Simulation summary

When BiPdTe in P213 is calculated with r2SCAN+rVV10, the energy above hull is 0.0 meV/atom, the cohesive energy is 3.53 eV/atom, the states at Fermi level is 0.46 per eV per atom, the unenhanced Sommerfeld coefficient is 3.24 mJ/(mol K²), the density is 9.84 g/cm³ and the formation energy with spin-orbit coupling is -0.331 eV/atom. In experiments on it, the density is 10 g/cm³ (michenerite, calculated from X-ray cell).
When intermetallic ScZr6Rh2 in #12 is calculated with DFT (r2SCAN), the energy above hull is 52 meV/atom, the cohesive energy is 5.83 eV/atom, the states at Fermi level is 0.93 per eV per atom, the unenhanced Sommerfeld coefficient is 19.62 mJ/(mol K²) and the density is 7.15 g/cm³.
We ran DFT (r2SCAN) on La3Pt7B2 in R-3m and found that its energy above hull is 70 meV/atom, its cohesive energy is 6.29 eV/atom, its states at Fermi level is 0.37 per eV per atom, its unenhanced Sommerfeld coefficient is 10.6 mJ/(mol K²), its density is 14.33 g/cm³ and its formation energy with spin-orbit coupling is -0.945 eV/atom.
We ran DFT (r2SCAN) on hafnium copper silicide (HfCu6Si2) in #123 and found that its energy above hull is 48 meV/atom, its cohesive energy is 4.55 eV/atom, its states at Fermi level is 0.33 per eV per atom, its unenhanced Sommerfeld coefficient is 7.02 mJ/(mol K²), its density is 8.80 g/cm³ and its formation energy with spin-orbit coupling is -0.210 eV/atom.
When intermetallic ZrPdAgIn in #216 is calculated with DFT (r2SCAN), the energy above hull is 38 meV/atom, the cohesive energy is 4.24 eV/atom, the states at Fermi level is 0.37 per eV per atom, the unenhanced Sommerfeld coefficient is 3.48 mJ/(mol K²) and the density is 9.45 g/cm³.
When CrMn2Zn in P4/mmm is calculated with DFT (r2SCAN), the energy above hull is 9 meV/atom, the cohesive energy is 2.92 eV/atom, the states at Fermi level is 0.51 per eV per atom, the unenhanced Sommerfeld coefficient is 4.80 mJ/(mol K²) and the density is 6.66 g/cm³.
We ran DFT (r2SCAN) on Hf3Ti2Cu3 in Immm and found that its energy above hull is 86 meV/atom, its cohesive energy is 5.08 eV/atom, its states at Fermi level is 0.96 per eV per atom, its unenhanced Sommerfeld coefficient is 18.08 mJ/(mol K²), its density is 10.13 g/cm³ and its formation energy with spin-orbit coupling is -0.064 eV/atom.
When strontium platinum indium antimonide (Sr2Pt4In3Sb) in #115 is calculated with DFT (r2SCAN), the energy above hull is 48 meV/atom, the cohesive energy is 4.42 eV/atom, the states at Fermi level is 0.34 per eV per atom, the unenhanced Sommerfeld coefficient is 8.0 mJ/(mol K²), the density is 10.08 g/cm³ and the formation energy with spin-orbit coupling is -0.777 eV/atom.
We ran DFT (r2SCAN) on MnCoRuAl in F-43m and found that its energy above hull is 47 meV/atom, its cohesive energy is 4.87 eV/atom, its states at Fermi level is 0.40 per eV per atom, its unenhanced Sommerfeld coefficient is 3.80 mJ/(mol K²) and its density is 7.97 g/cm³.
When intermetallic Ca3Cu6Sn5 in #71 is calculated with DFT (r2SCAN), the energy above hull is 16 meV/atom, the cohesive energy is 3.61 eV/atom, the states at Fermi level is 0.36 per eV per atom, the unenhanced Sommerfeld coefficient is 11.9 mJ/(mol K²), the density is 6.54 g/cm³ and the formation energy with spin-orbit coupling is -0.333 eV/atom.
We ran DFT (r2SCAN) on LaRhPt2Ga4 in R-3m and found that its energy above hull is 106 meV/atom, its cohesive energy is 4.82 eV/atom, its states at Fermi level is 0.32 per eV per atom, its unenhanced Sommerfeld coefficient is 6.08 mJ/(mol K²), its density is 10.63 g/cm³ and its formation energy with spin-orbit coupling is -0.795 eV/atom.
When Pt3Y8PTe4 in #166 is calculated with r2SCAN+rVV10, the energy above hull is 84 meV/atom, the cohesive energy is 5.65 eV/atom, the states at Fermi level is 0.73 per eV per atom, the unenhanced Sommerfeld coefficient is 27.7 mJ/(mol K²), the density is 7.17 g/cm³ and the formation energy with spin-orbit coupling is -1.478 eV/atom.
When Sr2CuTe2F2 in P-4m2 is calculated with DFT (r2SCAN), the energy above hull is 55 meV/atom, the cohesive energy is 4.34 eV/atom, the states at Fermi level is 0.36 per eV per atom, the unenhanced Sommerfeld coefficient is 5.88 mJ/(mol K²), the density is 5.44 g/cm³ and the formation energy with spin-orbit coupling is -2.375 eV/atom.
When mercury zinc fluoride (HgZnF6) in #2 is calculated with DFT (r2SCAN), the energy above hull is 73 meV/atom, the cohesive energy is 2.47 eV/atom, the states at Fermi level is 0.17 per eV per atom, the unenhanced Sommerfeld coefficient is 3.20 mJ/(mol K²), the density is 5.53 g/cm³ and the formation energy with spin-orbit coupling is -1.580 eV/atom.
We ran DFT (r2SCAN) on intermetallic Ti2TaMo in #71 and found that its energy above hull is 18 meV/atom, its cohesive energy is 5.82 eV/atom, its states at Fermi level is 1.10 per eV per atom, its unenhanced Sommerfeld coefficient is 10.40 mJ/(mol K²), its density is 9.23 g/cm³ and its formation energy with spin-orbit coupling is -0.086 eV/atom.
We ran DFT (r2SCAN) on Cu2NiSe2 in Ibam and found that its energy above hull is 86 meV/atom, its cohesive energy is 3.65 eV/atom, its states at Fermi level is 0.69 per eV per atom, its unenhanced Sommerfeld coefficient is 8.15 mJ/(mol K²) and its density is 7.44 g/cm³.
When intermetallic Sc2MnZn6 in #164 is calculated with DFT (r2SCAN), the energy above hull is 67 meV/atom, the cohesive energy is 2.49 eV/atom, the states at Fermi level is 0.61 per eV per atom, the unenhanced Sommerfeld coefficient is 12.87 mJ/(mol K²) and the density is 6.08 g/cm³.
When YMg8Zn4 in I4/mmm is calculated with DFT (r2SCAN), the energy above hull is 7 meV/atom, the cohesive energy is 1.97 eV/atom, the states at Fermi level is 0.31 per eV per atom, the unenhanced Sommerfeld coefficient is 9.5 mJ/(mol K²) and the density is 3.53 g/cm³.
When SnY6Sb2Te3 in #12 is calculated with r2SCAN+rVV10, the energy above hull is 6 meV/atom, the cohesive energy is 5.01 eV/atom, the states at Fermi level is 0.32 per eV per atom, the unenhanced Sommerfeld coefficient is 9.0 mJ/(mol K²), the density is 6.00 g/cm³ and the formation energy with spin-orbit coupling is -1.457 eV/atom.
We ran DFT (r2SCAN) on TiScK2As2O in #71 and found that its energy above hull is 45 meV/atom, its cohesive energy is 4.26 eV/atom, its states at Fermi level is 0.24 per eV per atom, its unenhanced Sommerfeld coefficient is 4.06 mJ/(mol K²) and its density is 3.62 g/cm³.
We ran DFT (r2SCAN) on zirconium selenide (Zr3Se) in #82 and found that its energy above hull is 16 meV/atom, its cohesive energy is 5.68 eV/atom, its states at Fermi level is 0.72 per eV per atom, its unenhanced Sommerfeld coefficient is 6.76 mJ/(mol K²) and its density is 7.05 g/cm³.
We ran DFT (r2SCAN) on intermetallic Cu4AgSn in #216 and found that its energy above hull is 51 meV/atom, its cohesive energy is 3.57 eV/atom, its states at Fermi level is 0.39 per eV per atom, its unenhanced Sommerfeld coefficient is 5.46 mJ/(mol K²), its density is 9.38 g/cm³ and its formation energy with spin-orbit coupling is 0.053 eV/atom.
We ran DFT (r2SCAN) on yttrium scandium platinum silicide (YScPt4Si2) in #38 and found that its energy above hull is 26 meV/atom, its cohesive energy is 6.23 eV/atom, its states at Fermi level is 0.26 per eV per atom, its unenhanced Sommerfeld coefficient is 4.96 mJ/(mol K²), its density is 12.13 g/cm³ and its formation energy with spin-orbit coupling is -1.183 eV/atom.
When Sc3SeS3 in I4132 is calculated with DFT (r2SCAN), the energy above hull is 48 meV/atom, the cohesive energy is 5.46 eV/atom, the states at Fermi level is 0.38 per eV per atom, the unenhanced Sommerfeld coefficient is 6.30 mJ/(mol K²) and the density is 3.48 g/cm³.